Yb2TeO6 (P321) was studied in r²SCAN, where its effective valence band density of states (300 K) equals 8.6e+20 cm^-3, its ΔE to next VB (same spin) equals 0.00 eV and its energy spacing ΔE between the α- and β-spin valence-band tops equals 0.44 eV.

Within r2SCAN+rVV10, the rubidium plutonium chloride RbPuCl5 (C2/c) is found to have an effective valence band density of states (300 K) of 1e+20 cm^-3, a ΔE to next VB (same spin) of 0.00 eV and an energy spacing ΔE between the α- and β-spin valence-band tops of 0.62 eV.

Within r²SCAN, Na2TiV2Se6 (P-1) is found to have an effective valence band density of states (300 K) of 7.2e+19 cm^-3, a ΔE to next VB (same spin) of 0.09 eV and an energy spacing ΔE between the α- and β-spin valence-band tops of 0.16 eV.

NiTiO3 (nickel titanium oxide) (P1) was studied in r2SCAN+U, where its effective valence band density of states (300 K) equals 2.3e+20 cm^-3, its ΔE to next VB (same spin) equals 0.02 eV and its energy spacing ΔE between the α- and β-spin valence-band tops equals 0.07 eV.

Nd4FeOS6 (P63mc) was studied in r²SCAN, where its effective valence band density of states (300 K) equals 6.8e+20 cm^-3, its ΔE to next VB (same spin) equals 0.00 eV and its energy spacing ΔE between the α- and β-spin valence-band tops equals 0.54 eV.

Within r2SCAN+rVV10, the potassium zinc chromium telluride KZnCrTe3 (P21/m) is found to have an effective valence band density of states (300 K) of 2e+19 cm^-3, a ΔE to next VB (same spin) of 0.03 eV and an energy spacing ΔE between the α- and β-spin valence-band tops of 0.14 eV.

the yttrium nickel aluminum oxide Y2NiAlO6 (P21/c) was studied in r2SCAN+U, where its effective valence band density of states (300 K) equals 1.6e+20 cm^-3, its ΔE to next VB (same spin) equals 0.00 eV and its energy spacing ΔE between the α- and β-spin valence-band tops equals 0.45 eV.

Within r2SCAN+rVV10, Cs2OsCl6 (caesium hexachloroosmate(IV)) (Fm-3m) is found to have an effective valence band density of states (300 K) of 1.1e+21 cm^-3, a ΔE to next VB (same spin) of 1.67 eV and an energy spacing ΔE between the α- and β-spin valence-band tops of 0.48 eV.

Within r2SCAN+U+rVV10, Cs2RbVCl6 (Fm-3m) is found to have an effective valence band density of states (300 K) of 6.8e+20 cm^-3, a ΔE to next VB (same spin) of 0.00 eV and an energy spacing ΔE between the α- and β-spin valence-band tops of 0.94 eV.

Within r2SCAN+rVV10, CuZrF6·4H2O (P21/c) is found to have an effective valence band density of states (300 K) of 7.2e+20 cm^-3, a ΔE to next VB (same spin) of 0.00 eV and an energy spacing ΔE between the α- and β-spin valence-band tops of 0.77 eV.

the radium tungsten fluoride RaWF6 (C2/m) was studied in r2SCAN+U, where its effective valence band density of states (300 K) equals 2.9e+21 cm^-3 and its ΔE to next VB (same spin) equals 0.00 eV.

Within r²SCAN, Gd3AlCrS7 (P1) is found to have an effective valence band density of states (300 K) of 1.1e+20 cm^-3, a ΔE to next VB (same spin) of 1.23 eV and an energy spacing ΔE between the α- and β-spin valence-band tops of 0.01 eV.

Within r2SCAN+U+rVV10, Na3VBr6 (C2) is found to have an effective valence band density of states (300 K) of 1.4e+20 cm^-3, a ΔE to next VB (same spin) of 0.05 eV and an energy spacing ΔE between the α- and β-spin valence-band tops of 0.39 eV.

Within r²SCAN, the lanthanum copper platinum oxide La2CuPtO6 (P21/c) is found to have an effective valence band density of states (300 K) of 1.7e+20 cm^-3, a ΔE to next VB (same spin) of 0.00 eV and an energy spacing ΔE between the α- and β-spin valence-band tops of 0.25 eV.

Within r2SCAN+rVV10, the francium rubidium ytterbium chloride Fr2RbYbCl6 (Fm-3m) is found to have an effective valence band density of states (300 K) of 2.9e+20 cm^-3, a ΔE to next VB (same spin) of 0.00 eV and an energy spacing ΔE between the α- and β-spin valence-band tops of 0.16 eV.

Within r2SCAN+U, Pb2MnAlO2(BO3)2 (P21/c) is found to have an effective valence band density of states (300 K) of 6.5e+19 cm^-3, a ΔE to next VB (same spin) of 0.45 eV and an energy spacing ΔE between the α- and β-spin valence-band tops of 0.97 eV.

Within r2SCAN+U+rVV10, MgNi3F8 (R-3m) is found to have an effective valence band density of states (300 K) of 3.5e+20 cm^-3, a ΔE to next VB (same spin) of 0.00 eV and an energy spacing ΔE between the α- and β-spin valence-band tops of 0.03 eV.

EuMgNiH4 (P213) was studied in r²SCAN, where its effective valence band density of states (300 K) equals 2e+21 cm^-3, its ΔE to next VB (same spin) equals 0.00 eV and its energy spacing ΔE between the α- and β-spin valence-band tops equals 1.06 eV.

Ba3O2(AsO4) (Cmc21) was studied in r²SCAN, where its effective valence band density of states (300 K) equals 3.4e+20 cm^-3, its ΔE to next VB (same spin) equals 0.09 eV and its energy spacing ΔE between the α- and β-spin valence-band tops equals 0.45 eV.

VAsO4 (P21/c) was studied in r²SCAN, where its effective valence band density of states (300 K) equals 5.1e+20 cm^-3, its ΔE to next VB (same spin) equals 0.00 eV and its energy spacing ΔE between the α- and β-spin valence-band tops equals 2.30 eV.

Ba2CaCuMn2F14 (C2/c) was studied in r2SCAN+U, where its effective valence band density of states (300 K) equals 9.6e+20 cm^-3, its ΔE to next VB (same spin) equals 0.00 eV and its energy spacing ΔE between the α- and β-spin valence-band tops equals 0.79 eV.

Within r²SCAN, Sr2ScPuO6 (P21/c) is found to have an effective valence band density of states (300 K) of 6e+20 cm^-3, a ΔE to next VB (same spin) of 0.00 eV and an energy spacing ΔE between the α- and β-spin valence-band tops of 1.06 eV.

Within r2SCAN+U, the lithium manganese oxide Li12Mn2O9 (P1) is found to have an effective valence band density of states (300 K) of 5.7e+20 cm^-3, a ΔE to next VB (same spin) of 0.17 eV and an energy spacing ΔE between the α- and β-spin valence-band tops of 1.34 eV.

C8H8DyNO9 (P-1) was studied in r2SCAN+rVV10, where its effective valence band density of states (300 K) equals 9.6e+20 cm^-3 and its energy separation ΔE to the next valence band equals 0.08 eV.

Within r2SCAN+rVV10, Yb(NO3)3 (P21/c) is found to have an effective valence band density of states (300 K) of 8.8e+20 cm^-3 and a ΔE to next VB (same spin) of 0.01 eV.

Within r²SCAN, CsNpPuO6 (C2/m) is found to have an effective valence band density of states (300 K) of 2.4e+20 cm^-3, a ΔE to next VB (same spin) of 0.00 eV and an energy spacing ΔE between the α- and β-spin valence-band tops of 0.17 eV.

the sodium lithium iron chloride NaLiFe2Cl8 (I-4m2) was studied in r2SCAN+U+rVV10, where its effective valence band density of states (300 K) equals 9.1e+20 cm^-3, its ΔE to next VB (same spin) equals 0.00 eV and its energy spacing ΔE between the α- and β-spin valence-band tops equals 0.04 eV.

Within r²SCAN, Cs3GdSb2O6 (P-3m1) is found to have an effective valence band density of states (300 K) of 1.4e+19 cm^-3, a ΔE to next VB (same spin) of 0.79 eV and an energy spacing ΔE between the α- and β-spin valence-band tops of 0.19 eV.

the lanthanum nickel cobalt oxide La2NiCoO6 (P21/c) was studied in r2SCAN+U, where its effective valence band density of states (300 K) equals 2.7e+19 cm^-3, its ΔE to next VB (same spin) equals 0.00 eV and its energy spacing ΔE between the α- and β-spin valence-band tops equals 0.57 eV.

the lanthanum uranium oxide La2U2O7 (Fd-3m) was studied in r2SCAN+U, where its effective valence band density of states (300 K) equals 1.3e+20 cm^-3, its ΔE to next VB (same spin) equals 0.06 eV and its energy spacing ΔE between the α- and β-spin valence-band tops equals 2.87 eV.

Within r2SCAN+U, the barium vanadium fluoride BaV2F7 (P21/c) is found to have an effective valence band density of states (300 K) of 5.9e+20 cm^-3 and a ΔE to next VB (same spin) of 0.00 eV.

Within r2SCAN+rVV10, C18H12CrN3O2 (P-1) is found to have an effective valence band density of states (300 K) of 1.8e+20 cm^-3, a ΔE to next VB (same spin) of 0.02 eV and an energy spacing ΔE between the α- and β-spin valence-band tops of 0.02 eV.